Y2Rh5Zn2Sb in P4/mbm, 121Sb Mössbauer spectrum / r²SCAN / Sb isomer shift relative to InSb: 2.53 mm/s / eQV_zz(Sb): -2.54 mm/s / EFG Vzz (Sb): 5.79 ×10²¹ V/m² / asymmetry parameter of the electric field gradient at Sb: 0.00
CsTlSb in P1̄, triclinic, 121Sb Mössbauer effect / r2SCAN+rVV10 / Sb isomer shift relative to InSb: -0.74 mm/s / eQV_zz(Sb): -12.74 mm/s / EFG Vzz (Sb): 29.0 ×10²¹ V/m² / asymmetry parameter of the electric field gradient at Sb: 0.64
SrAg₂BiSb in P4/nmm, tetragonal, 121Sb Mössbauer effect / r2SCAN+rVV10 / Sb isomer shift relative to InSb: 1.40 mm/s / eQV_zz(Sb): -2.32 mm/s / EFG Vzz (Sb): 5.29 ×10²¹ V/m² / asymmetry parameter of the electric field gradient at Sb: 0.00
Tl₃NpSb₂Te₆ in C2/m, monoclinic, 121Sb Mössbauer effect / r2SCAN+rVV10 / Sb isomer shift relative to InSb: -6.75 mm/s / eQV_zz(Sb): 1.51 mm/s / EFG Vzz (Sb): -3.43 ×10²¹ V/m² / asymmetry parameter of the electric field gradient at Sb: 0.22
Sr₂Pt₄Si₃Sb in P4̄m2, tetragonal, 121Sb Mössbauer effect / r²SCAN / Sb isomer shift relative to InSb: 0.93 mm/s / eQV_zz(Sb): 8.12 mm/s / EFG Vzz (Sb): -18.5 ×10²¹ V/m² / asymmetry parameter of the electric field gradient at Sb: 0.00
CaSbTe₂F in P4/nmm, tetragonal, 121Sb Mössbauer effect / r2SCAN+rVV10 / Sb isomer shift relative to InSb: -4.92 mm/s / asymmetry parameter of the electric field gradient at Sb: 0.00
Sc₆CuSb₂ in P6̄2m, hexagonal, 121Sb Mössbauer effect / r²SCAN / Sb isomer shift relative to InSb: 1.84 mm/s / eQV_zz(Sb): 0.26 mm/s / EFG Vzz (Sb): -0.60 ×10²¹ V/m² / asymmetry parameter of the electric field gradient at Sb: 0.00
RbHgSbSe₃ in P2₁/c, monoclinic, 121Sb Mössbauer effect / r2SCAN+rVV10 / Sb isomer shift relative to InSb: -5.20 mm/s / eQV_zz(Sb): 7.88 mm/s / EFG Vzz (Sb): -18.0 ×10²¹ V/m² / asymmetry parameter of the electric field gradient at Sb: 0.18